Calculated properties

[HSE06+BSE] orthorhombic Br3F [#36], under an applied pressure of 6 GPa: binding energy of the lowest direct exciton = 0.788 eV